Simulation summary

| Compound | Symmetry | System | Theory | Remark | Result |
|---|---|---|---|---|---|
| sulvanite-type Cu₃TaTe₄ | - | Ta-on-Cu antisite defect | r2SCAN+rVV10 with HSE06 band edges | - | ZPL energy for electron capture by the +1 charge state 0.93 eV; reorganisation energy λ for electron capture by a centre of charge +1 0.02 eV; peak photon energy emitted if electron capture by the +1 charge state is radiative 0.90 eV; emission FWHM at 300 K for electron capture in charge state +1 0.08 eV |
| RbSb₂ | C2/m, monoclinic | Se dopant on a Sb site, on the 4i (0.43, 0, 0.18) site | r2SCAN+rVV10 with HSE06 band edges | - | ZPL energy for electron capture by the 0 charge state 0.51 eV; reorganisation energy λ for electron capture by a centre of charge 0 0.42 eV; average phonon energy for electron capture in charge state 0 9 meV; lower bound on the Huang–Rhys factor S for electron capture in charge state 0 44.1; classical CC-diagram barrier to nonradiative electron trapping by a defect of charge 0 0.01 eV |
| Ag₃InAl₂Se₆ | I4̄, tetragonal | missing Se atom, on the 8g position, fractional coordinates 0.23, 0.26, 0.12 | r2SCAN+rVV10 with HSE06 band edges | - | zero-phonon line (ZPL) for hole capture at q = -1 1.66 eV; relaxation energy for hole capture in charge state -1 0.25 eV; average phonon energy for hole capture in charge state -1 22 meV; classical nonradiative hole-trapping barrier (defect charge -1 before capture) 1.94 eV; emission peak energy for radiative hole capture in charge state -1 1.40 eV; emission bandwidth at 300 K for hole capture by a center of charge -1 0.28 eV |
| anatase TiO2 | I41/amd | interstitial Mn | r2SCAN with HSE06 band edges | further charges may be stable | ZPL energy for electron capture by the +4 charge state 2.01 eV; reorganisation energy λ for electron capture by a centre of charge +4 1.16 eV; average phonon energy for electron capture in charge state +4 66 meV; lower bound on the Huang–Rhys factor S for electron capture in charge state +4 17.5; classical CC-diagram barrier to nonradiative electron trapping by a defect of charge +4 0.16 eV; peak photon energy emitted if electron capture by the +4 charge state is radiative 0.86 eV |
| ordered ZnGeAs₀.₅P₁.₅ | C2, monoclinic | O dopant on an As site | r2SCAN with HSE06 band edges | further charges may be stable | ZPL energy for electron capture by the +1 charge state 1.02 eV; reorganisation energy λ for electron capture by a centre of charge +1 0.66 eV; average phonon energy for electron capture in charge state +1 13 meV; lower bound on the Huang–Rhys factor S for electron capture in charge state +1 52.0; classical CC-diagram barrier to nonradiative electron trapping by a defect of charge +1 0.05 eV |
| 3R-MoSe₂ | R3m, rhombohedral | interstitial H | r2SCAN+rVV10 with HSE06 band edges | - | zero-phonon line (ZPL) for hole capture at q = 0 1.00 eV; relaxation energy for hole capture in charge state 0 0.06 eV; emission peak energy for radiative hole capture in charge state 0 0.93 eV; emission bandwidth at 300 K for hole capture by a center of charge 0 0.14 eV |
| orthorhombic BaSi₂ | - | missing Si atom, 4c site (0.41, 0.25, 0.59) | r2SCAN with HSE06 band edges | - | ZPL energy for electron capture by the +1 charge state 0.73 eV; reorganisation energy λ for electron capture by a centre of charge +1 0.20 eV; average phonon energy for electron capture in charge state +1 31 meV; lower bound on the Huang–Rhys factor S for electron capture in charge state +1 6.3; classical CC-diagram barrier to nonradiative electron trapping by a defect of charge +1 0.36 eV; peak photon energy emitted if electron capture by the +1 charge state is radiative 0.53 eV |
| β-TaON | P21/c | W on Ta's site | r2SCAN with HSE06 band edges | - | zero-phonon line (ZPL) for hole capture at q = 0 2.47 eV; relaxation energy for hole capture in charge state 0 0.41 eV; average phonon energy for hole capture in charge state 0 81 meV; lower bound on the HR factor for hole capture at charge 0 5.0; classical nonradiative hole-trapping barrier (defect charge 0 before capture) 2.63 eV; emission peak energy for radiative hole capture in charge state 0 2.06 eV |
| Bi₄V₂O₁₁ | P1̄, triclinic | missing vanadium atom | r2SCAN with HSE06 band edges | - | ZPL energy for electron capture by the -1 charge state 1.91 eV; reorganisation energy λ for electron capture by a centre of charge -1 1.57 eV |
| TmMoO₄F | C2/m, monoclinic | interstitial H | r2SCAN with HSE06 band edges | - | zero-phonon line (ZPL) for hole capture at q = 0 3.91 eV; relaxation energy for hole capture in charge state 0 1.43 eV; average phonon energy for hole capture in charge state 0 71 meV; lower bound on the HR factor for hole capture at charge 0 20.2; classical nonradiative hole-trapping barrier (defect charge 0 before capture) 1.07 eV; emission peak energy for radiative hole capture in charge state 0 2.48 eV |
| polar orthorhombic HfO₂ | Pca2₁, orthorhombic | As dopant on a Hf site | r2SCAN with HSE06 band edges | - | ZPL energy for electron capture by the +1 charge state 3.35 eV; reorganisation energy λ for electron capture by a centre of charge +1 2.09 eV; average phonon energy for electron capture in charge state +1 55 meV; lower bound on the Huang–Rhys factor S for electron capture in charge state +1 38.2; classical CC-diagram barrier to nonradiative electron trapping by a defect of charge +1 0.19 eV; peak photon energy emitted if electron capture by the +1 charge state is radiative 1.26 eV |
| C₆H₃Cl₂OTl | P2₁/c, monoclinic | F dopant on an O site | r2SCAN+rVV10 with HSE06 band edges | - | zero-phonon line (ZPL) for hole capture at q = 0 2.06 eV |
| ordered Cd₀.₅Zn₀.₅Se | P4̄m2, tetragonal | missing Zn atom | r2SCAN+rVV10 with HSE06 band edges | further charges may be stable | ZPL energy for electron capture by the -1 charge state 0.98 eV; reorganisation energy λ for electron capture by a centre of charge -1 0.39 eV; average phonon energy for electron capture in charge state -1 15 meV; lower bound on the Huang–Rhys factor S for electron capture in charge state -1 26.2; classical CC-diagram barrier to nonradiative electron trapping by a defect of charge -1 0.22 eV; peak photon energy emitted if electron capture by the -1 charge state is radiative 0.59 eV |
| BiS₂ | C2/m, monoclinic | As dopant on a S site, on the 4i (0.42, 0, 0.47) site | r2SCAN+rVV10 with HSE06 band edges | - | ZPL energy for electron capture by the 0 charge state 1.33 eV; reorganisation energy λ for electron capture by a centre of charge 0 0.40 eV; average phonon energy for electron capture in charge state 0 21 meV; lower bound on the Huang–Rhys factor S for electron capture in charge state 0 19.4; classical CC-diagram barrier to nonradiative electron trapping by a defect of charge 0 0.53 eV; peak photon energy emitted if electron capture by the 0 charge state is radiative 0.92 eV |
| CaAl₂O₄ | P2₁/c, monoclinic | Ho dopant on a Ca site, at (0.47, 0.24, 0.15) on a 4e lattice site | r2SCAN with HSE06 band edges | further charges may be stable | zero-phonon line (ZPL) for hole capture at q = 0 5.80 eV; relaxation energy for hole capture in charge state 0 1.81 eV; average phonon energy for hole capture in charge state 0 62 meV; lower bound on the HR factor for hole capture at charge 0 29.3; classical nonradiative hole-trapping barrier (defect charge 0 before capture) 2.20 eV; emission peak energy for radiative hole capture in charge state 0 3.99 eV |
| BaBi₂B₄O₁₀ | P2₁/c, monoclinic | N dopant on an O site, at (0.13, 0.66, 0.4) on a 4e lattice site | r2SCAN with HSE06 band edges | further charges may be stable | ZPL energy for electron capture by the 0 charge state 2.88 eV; reorganisation energy λ for electron capture by a centre of charge 0 1.22 eV; average phonon energy for electron capture in charge state 0 93 meV; classical CC-diagram barrier to nonradiative electron trapping by a defect of charge 0 0.57 eV; peak photon energy emitted if electron capture by the 0 charge state is radiative 1.66 eV; emission FWHM at 300 K for electron capture in charge state 0 0.81 eV |